Crystal  Functional  Radiative electron capture coefficient [10⁻¹³ cm³/s]
Mg–As complex in Ga32In4N36  HSE06 momentum matrix elements and transition energies  0.321